Simulation summary

| Formula | Symmetry | Case | Theory | Remark | Result |
|---|---|---|---|---|---|
| Ag2HgSnTe2Se2 | #5 | p-type transport | r2SCAN+SOC | The undoped crystal's own electrons and holes change the coefficient by 10 μV/K or more up to 10¹⁹ per cm³ at 300 K, up to 10¹⁹ at 600 K and up to 10²⁰ at 900 K, and the second set's often at heavier doping and lower temperature too. Those values, of which some even have their sign reversed, hang on the gap, and on giving electrons and holes the same relaxation time. r2SCAN usually makes a gap too narrow. HSE06 gives these bands a gap of 0.32 eV | largest ratio of power factor to scattering time at 300 K 8.2 ×10¹⁰ W/(m K² s); largest ratio of power factor to scattering time at 600 K 28 ×10¹⁰ W/(m K² s); largest ratio of power factor to scattering time at 900 K 50 ×10¹⁰ W/(m K² s) |
| CsRbCa2Sb2 | #99 | - | LDA | - | cell volume per atom 38.7 Å³ per atom |
| IrO2 (110) (P4_2/mnm) grown on SrIn2O4 (001) (Pnma) | - | - | r2SCAN+rVV10 | this method failed a lab check: work of separation | ideal work of separation 1.65 J m⁻² |
| Sr2LuIrO6 | P21/c | - | r2SCAN | - | one-dimensional rms displacement of Sr atoms at 0 K 0.042 Å; one-dimensional rms displacement of Lu atoms at 0 K 0.028 Å; one-dimensional rms displacement of Ir atoms at 0 K 0.025 Å; one-dimensional rms displacement of O atoms at 0 K 0.059 Å |
| germanium diphosphide | #55 | - | r2SCAN+rVV10 | - | mean Ge on-site force constant 223 N/m; mean P on-site force constant 171 N/m |
| ZrTe2S | P21/m | - | r2SCAN+D3(BJ)-ATM | - | near-Fermi-level density of states (DOS, window half-width ≈ 0.2 eV) 0.152 states/eV per atom |
| double perovskite Ca2LuNbO6 | - | - | r2SCAN | - | magnitude of the Lu quadrupole coupling constant 462 MHz; Lu NQR frequency ν_NQR (highest line) 94.6 MHz; EFG tensor eigenvalue V_zz for Nb 2.20 ×10²¹ V/m²; quadrupole asymmetry parameter for niobium 1; magnitude of the Nb quadrupole coupling constant 17.0 MHz; Nb NQR frequency ν_NQR (highest line) 2.59 MHz |
| KMo2SbO8 | P-1 | - | r2SCAN | - | stiffness matrix element C24 3.8 GPa; stiffness matrix element C25 -2.0 GPa; stiffness matrix element C26 0.9 GPa; stiffness matrix element C34 -3.0 GPa; stiffness matrix element C35 -4.2 GPa; stiffness matrix element C36 -3.6 GPa |